Calculated properties

| crystal | space group | functional | cell volume (hexagonal axes, Z = 3) [Å³] | volume per atom [Å³] |
|---|---|---|---|---|
| rhombohedral LuGa₃O₆ | R3 | DFT-r2SCAN | 315.6 | 10.52 |